{"formula": "monoclinic Al7BN8", "sg": "#8", "xc": "DFT-r2SCAN", "gap slope with pressure [meV/GPa]": 17.9, "calculated gap slope with log volume [eV]": -3.95, "hydrostatic bulk modulus [GPa]": 221}
{"formula": "triclinic CaV4O4(PO4)4", "sg": "#2", "xc": "r²SCAN+U", "volume [Å³ per atom]": 11.7}
{"formula": "trigonal ZrSn2S6", "sg": "#162", "case": "N_S, 1 in 18", "xc": "HSE06+D3(BJ)", "remark": "doubtful: it includes the strain energy of another functional's geometry", "substitution energy [eV]": 3.16}
{"formula": "orthorhombic CaCe2RhPt2Pb3", "sg": "#38", "xc": "DFT-r2SCAN", "volume [Å³ per atom]": 23.5}
{"formula": "orthorhombic Nb3Ru5Co4", "sg": "#47", "xc": "DFT-r2SCAN", "bulk modulus [GPa]": 272}
{"formula": "Pt2Bi", "sg": "P63/mmc", "xc": "r²SCAN+rVV10", "net magnetic moment [μB per atom]": 0.00}
{"formula": "rhombohedral KSr7Bi3Te3", "sg": "#146", "xc": "r²SCAN+rVV10", "formation energy [eV per atom]": -1.45}
{"formula": "orthorhombic Na2LaReN4", "sg": "#31", "xc": "DFT-r2SCAN", "distance to the next valence band [eV]": 0.00}